{"formula": "Y3MoN5", "sg": "Pbcn, No. 60", "xc": "r2SCAN", "magnetic moment [μB per formula unit]": 0.00}
{"formula": "ZrSe3", "sg": "P21/m, No. 11", "xc": "r²SCAN+rVV10", "net magnetic moment [μB/formula unit]": 0.00}
{"formula": "Mg3VO4", "sg": "Pm-3m, No. 221", "xc": "vdW-DF-C09", "net moment [μB per formula unit]": 0.00}
{"formula": "LaB2N3", "sg": "Fdd2, No. 43", "xc": "r2SCAN", "total magnetic moment per formula unit [μB]": 0.00}
{"formula": "MgVSe2", "sg": "C2/m, No. 12", "xc": "r2SCAN", "total spin moment per formula unit [μB]": 0.00}
{"formula": "Mn3RuGaSb5", "sg": "P63mc, No. 186", "xc": "r²SCAN+rVV10", "magnetic moment per formula unit [μB]": 11.55}
{"formula": "Rb3Cd2Br2F5", "sg": "I4/mmm, No. 139", "xc": "PBEsol", "total spin moment [μB/formula unit]": 0.00}
{"formula": "BaTe2O6", "sg": "Cmcm, No. 63", "xc": "r2SCAN", "magnetic moment per formula unit [μB]": 0.00}
{"formula": "W3Co3N", "sg": "Fd-3m, No. 227", "xc": "r2SCAN", "total magnetic moment per formula unit [μB]": 5.42}
{"formula": "V3SeI7", "sg": "P1, No. 1", "xc": "r²SCAN+U+rVV10", "net moment [μB/formula unit]": 6.00}
{"formula": "CaZrTa2O2N4", "sg": "P1, No. 1", "xc": "r2SCAN", "magnetic moment per formula unit [μB]": 0.00}
{"formula": "LaNi2B2", "sg": "C2/c, No. 15", "xc": "r2SCAN", "net moment [μB per formula unit]": 0.00}
{"formula": "Ag2SnSe3", "sg": "Cmc21", "xc": "r2SCAN", "net magnetic moment per formula unit [μB]": 0.00}
{"formula": "KCu3V4O12", "sg": "Im-3, No. 204", "xc": "r2SCAN", "total spin moment [μB per formula unit]": 0.00}
{"formula": "Sr2TiO4", "sg": "P4/mmm, No. 123", "xc": "r2SCAN", "magnetic moment [μB per formula unit]": 0.00}
{"formula": "CaMg3Al2Te7", "sg": "P1, No. 1", "xc": "r2SCAN", "net moment [μB/formula unit]": 0.00}